Crystal	Symmetry	Theory	Result
CsB3O3F2(OH)2	P21/c	r2SCAN	effective mass mn* for electrons 6° away from the c axis 0.52 m₀; electron effective mass along the b axis 0.58 m₀; effective mass of electrons at an angle of 6° to the normal of the (100) plane 0.65 m₀
Zn2PaPuO8	Cmmm	r2SCAN	effective mass of electrons along the crystallographic c axis 4.2 m₀; electron effective mass along a 4.3 m₀; electron effective mass along the b axis 17 m₀
Rb2NaNp3O12	R-3m	r2SCAN	electron effective mass in the ab plane 32 m₀
Na4CeY3S8	R-3m	r2SCAN	electron effective mass in the ab plane 0.66 m₀; effective mass of electrons along the crystallographic c axis 0.85 m₀
CrTa2S6	C2/m	r2SCAN+rVV10	electron effective mass along the b axis 0.56 m₀; effective electron mass at 13° to the [101] direction 1.5 m₀; effective electron mass at 2° to the [10−1] direction 16 m₀
Rb2Pd3US6	Fmmm	r2SCAN	electron effective mass along a 0.90 m₀; effective mass of electrons along the crystallographic c axis 1.2 m₀; electron effective mass along the b axis 33 m₀